- CoNi2Pt6 (space group P-1): DFT (r2SCAN) mean Bader basin volume (Co) 9.9 Å³, mean Bader basin volume (Ni) 10.2 Å³, mean Bader basin volume (Pt) 16.0 Å³
- Ta2VC2 (space group R-3m, rhombohedral): DFT (r2SCAN) lattice constant a 3.085 Å, lattice constant c 21.61 Å, density 12.21 g/cm³, mean distance to the nearest neighbour 2.140 Å; vs measured: a = 3.045, c = 21.81 Å (hexagonal cell, X-ray powder diffraction)
- YRu2Ga2C (space group P4/mmm, tetragonal): DFT-PBEsol lowest optical phonon at the zone centre (negative if imaginary) 102.1 cm⁻¹
- NaMn(CO3)(PO4) (space group P21, monoclinic): r2SCAN+U Curie Weiss temperature -22 K
- Zr2GaSi (space group Amm2, orthorhombic): DFT (r2SCAN) (remark: metallic, and in good metals electrons carry most of the heat) bulk over shear modulus 1.53, longitudinal sound speed 6.32 km/s, transverse sound speed 3.73 km/s, mean sound speed 4.14 km/s, Debye temperature 466 K, minimum lattice thermal conductivity 1.1 W/(m K)
- WRu3 (space group Pmmn): DFT (r2SCAN) (remark: metallic, and in good metals electrons carry most of the heat) electronic thermal conductivity by Wiedemann Franz at 300 K 27 W/(m K), bulk over shear modulus 1.93, longitudinal sound speed 6.26 km/s, transverse sound speed 3.47 km/s, mean sound speed 3.86 km/s, Debye temperature 476 K, minimum lattice thermal conductivity 1.3 W/(m K)
- RhPdZn2 (space group P4/mmm, tetragonal): DFT (r2SCAN) states at the Fermi level per eV per atom of its element (Rh 4d) 0.36, states at the Fermi level per eV per atom of its element (Pd 4d) 0.087, states at the Fermi level per eV per atom of its element (Zn 3d) 0.010
- Na3NpI7 (space group Cm): r2SCAN+rVV10 cohesive energy 2.93 eV/atom, density 4.13 g/cm³, formation energy with spin-orbit coupling -1.232 eV/atom
- Ag2GeSbTe4 (space group P2/m, monoclinic): r2SCAN+rVV10 states at the Fermi level 0.27 per eV per atom
- SrMgMo3O8 (space group P63mc, hexagonal): r2SCAN+U energy of formation -2.22 eV/atom
- silver metaborate (AgBO2) (space group C2/c, monoclinic), (001) slab, 3.8 Å thick film: r2SCAN+rVV10 theoretical band gap 3.18 eV
- NiPS (space group P21/c), (110) surface, 7.7 Å film: r2SCAN+rVV10 density of states within about 0.2 eV of the Fermi level 0.410 states/eV per atom